Simulation summary

DFT-PBEsol gives YTaN2O [C2/m, monoclinic] a shortest distance from Ta to another atom of 2.027 Å.